Computed values

* a-HfLaOxNy (Hf:La = 78:22, O:N = 56:44): DFT (r2SCAN) (remark: a learned potential made the glass) ε_s 23.630
* Sn2ZnF6 in P21/c: DFT (r2SCAN) (remark: without LO-TO splitting) highest phonon wavenumber at q = 0 (without LO–TO splitting) 477 1/cm
* columbite-type V2MgO6 in Pbcn, interstitial Mg: r2SCAN with HSE06 band edges (remark: further charges may be stable) (2+/+) charge transition level above the VBM 2.45 eV, (2+/+) charge transition level below the CBM 1.11 eV
* MgCu5Zn7 in Imm2: DFT (r2SCAN) C_abs/V of a small sphere in water (400–700 nm) 11 μm²/μm³, C_abs/V of a small sphere in water (700–1350 nm) 2.2 μm²/μm³
* SrAg2K2Cl6 in C2/m: r2SCAN+rVV10 ΔH_f -1.80 eV per atom
* a-ZrO2 with a largely disordered Re3Ca overlayer: r2SCAN with HSE06 band edges (remark: a learned potential made the glass; doubtful) barrier height Φ_Bp 4.254 eV
* W6TaNb2 in C2/m: HSE12 near-Fermi-level density of states (DOS, window half-width ≈ 0.2 eV) 0.332 states/eV per atom
* CaBi2Se4 in R-3m: HSE06 + spin-orbit coupling intrinsic a-axis conductivity per unit relaxation time (σ_a/τ) at T = 300 K 1.5e-05 ×10¹⁸ per Ω m s, intrinsic a-axis conductivity per unit relaxation time (σ_a/τ) at T = 600 K 0.012 ×10¹⁸ per Ω m s, intrinsic a-axis conductivity per unit relaxation time (σ_a/τ) at T = 900 K 0.14 ×10¹⁸ per Ω m s, undoped conductivity σ along lattice vector c divided by scattering time τ at 300 K 4.3e-06 ×10¹⁸ per Ω m s, undoped conductivity σ along lattice vector c divided by scattering time τ at 600 K 0.0026 ×10¹⁸ per Ω m s, undoped conductivity σ along lattice vector c divided by scattering time τ at 900 K 0.023 ×10¹⁸ per Ω m s
* AlGaSb2 in P-4m2, substitutional Mg on the Ga site: hybrid DFT (HSE06) acceptor ionization energy (0/-) 0.02 eV, (0/-) charge transition level below the CBM 1.08 eV
* Ga2Sr3As4 in C2/c, biaxial ε_∥ = +1.6%, (100) plane: hybrid DFT (HSE06) longest Ga–X distance (X = first-shell neighbor) 2.563 Å, out-of-plane strain normal to (100) -1.062 %
* Y4NiRu2 in R-3m: DFT (r2SCAN) CIE 1976 lightness 76, a* 2, CIELAB yellow-blue coordinate b* 5, C* (CIELAB color) 6
* Ti3O3N2 in Cm: r2SCAN shifted to the HSE06 gap energy at which direct absorption first reaches 1 per micrometre 3.07 eV, calculated offset of the absorption onset above the band gap 0.09 eV, energy at which direct absorption first reaches 10 per micrometre 3.34 eV, optical absorption coefficient for vertical transitions at a wavelength of 589 nm 0.00 per μm, theoretical maximum power conversion efficiency of a 0.5 μm thick solar cell from direct absorption 3.6 %
* Rb2RhF6 in P-3m1: DFT (r2SCAN) EFG V_zz (Rb) 0.89 ×10²¹ V/m², asymmetry parameter of the electric field gradient at Rb 0.00, Rb NQCC (absolute value) 2.86 MHz, maximum rubidium nuclear quadrupole resonance (NQR) frequency 1.43 MHz, EFG V_zz (Rh) 22.6 ×10²¹ V/m², asymmetry parameter of the electric field gradient at Rh 0.00
* FeSi-type RuSi in P213: DFT (r2SCAN) dE_g/dT due to thermal expansion at 300 K -0.01 meV/K, zero-point lattice expansion (ZPLE) contribution to the band gap ZPR -2 meV, lattice-expansion term of the band-gap renormalisation at 300 K -4 meV
* Ti2As in I4/mmm: DFT (r2SCAN) G 66.2 GPa, modulus of elasticity in tension 172 GPa, transverse contraction ratio 0.30, ρ 5.94 g/cm³, incompressibility K 143 GPa, universal anisotropy factor A_U 0.63
* CuNi2P2O8 in P21/c, at a temperature of 600 K: r2SCAN+U cubic anharmonicity of the forces at classical thermal amplitudes as a percentage of the harmonic term 19, percent 4-phonon contribution to τ⁻¹ of heat-carrying phonons 11, coherence contribution to lattice thermal conductivity in percent 11
* Aurivillius-phase W2Bi2O9 in Pbcn: DFT (r2SCAN) average LO phonon energy 56 meV
* Y2Mn2CoCuGe4 in C222: HISS calculated band gap 0.00 eV
* Cu6Ca2P5 in I4/mmm: G₀W₀@r2SCAN hot-electron lifetime at 2 eV (G0W0) 13.8 fs, G0W0 electron inelastic mean free path at 2 eV 5.9 nm, G0W0 electron inelastic mean free path at 5 eV 1.7 nm, G0W0 quasiparticle lifetime of holes 2 eV below the Fermi level 9.2 fs, G0W0 hole inelastic mean free path at 2 eV 2.7 nm
* Sn2TiS5Se in Cm: HSE06+D3 unit cell dimension a 13.75 Å, b-axis lattice constant 3.590 Å, lattice constant c 8.672 Å, ρ 4.246 g/cm³, average nearest-neighbour interatomic distance 2.498 Å, conventional unit cell angle β 106.5 deg
* InCd3AgS5 in P1: DFT (r2SCAN) net spin moment 0.00 μB/atom
* PoSe2 in C2/m: vdW-DF softest optical mode frequency at q = 0 (negative if unstable) 38.00 1/cm
* BiYNa2Te4 in P2/m: hybrid DFT (HSE06) calculated band gap 1.92 eV
* Ni2LiGe2 in P-3m1, (10-10) surface plane, without spin polarization: DFT (r2SCAN) E_surf 1.01 J/m2
* a-Zr0.5Bi0.3Ti0.2O1.85: r2SCAN+rVV10 (remark: a learned potential made the glass; this method failed its lab check; its conductivities tend to be low) κ_AF at 600 K 0.895 W/mK
* Fe2CaSrAs2F2 in P4mm: DFT (r2SCAN) maximum phonon frequency 405 1/cm, maximum ω_LO(Γ) 401 1/cm, average phonon frequency 192 1/cm, T_D derived from the average phonon frequency 368 K, max. phononic bandgap width 0 1/cm, ZPVE 35.7 meV atom⁻¹
* KCmGeSe4 in P21: r2SCAN+rVV10 total magnetic moment 0.00 μB per formula unit
* BeHg2Te3 in Cmc21, substitutional Al on the Be site, growth conditions most conducive to defect formation: r2SCAN+rVV10 with HSE06 band edges formation energy in the +1 charge state with the Fermi level at the valence band maximum -0.40 eV, formation energy in the 0 charge state with the Fermi level at the valence band maximum 0.82 eV, formation energy in the -1 charge state with the Fermi level at the valence band maximum 2.43 eV
* Ba3Si2As4 in C2/c: AMSET (on r2SCAN's bands) electron mobility μ_n in the solar cell 31.0 cm² V⁻¹ s⁻¹, hole mobility (μ_h) of the cell's absorber 3.9 cm² V⁻¹ s⁻¹
* Ta4InBi3O16 in P1: DFT (r2SCAN) mean Bader basin volume V_Bader of Bi 17.4 Å3, mean Bader basin volume V_Bader of In 12.4 Å3, mean Bader basin volume V_Bader of Ta 9.2 Å3, mean Bader basin volume V_Bader of O 13.4 Å3
* SnPdMg in F-43m: DFT (r2SCAN) temperature coefficient of resistivity at 300 K 0.35 % per K, electrical resistivity at 77 K 1.2 uOhm cm, resistivity of a 8 nm nanowire along the most favorable of the three axes at 300 K 18 uOhm cm, current-weighted carrier mean free path ℓ (300 K) 14 nm, Drude momentum relaxation time at 300 K 13 fs, Wiedemann–Franz electronic thermal conductivity at 300 K 110 W/mK
* Sc4Se3SCl4 in Fmm2, biaxial ε_∥ = -2%, (001) plane: r2SCAN+D3(BJ) softest optical mode frequency at q = 0 (negative if unstable) 83.21 1/cm